Computed values

monoclinic Ga2Se5 (C2/m); r2SCAN+rVV10; calculated band gap 1.4 eV
monoclinic C12H15NO6 (P21); r2SCAN+rVV10; conduction-band effective mass at 7° from the a axis 26 m_e; b-axis electron effective mass 28 m_e
monoclinic KLiV2O6 (C2/c); r2SCAN meta-GGA; formation energy -2.5 eV/atom
cubic potassium bismuthide (Fm-3m); r2SCAN+rVV10; density 3.50 g/cm3; ΔE vs. competing phases -111 meV/atom; atomization energy per atom 1.84 eV/atom [experiment: K3Bi (hexagonal, P63/mmc): density = 2.98 g/cm³ (calculated density)]